Simulation summary

formula, symmetry, system, theory, (0/−1) level's depth below the conduction band minimum [eV]
diamond-cubic germanium, "Fd-3m, #227", Ga–Ga complex (Ga(Ge)–Ga(Ge)), hybrid DFT (HSE06), 0.64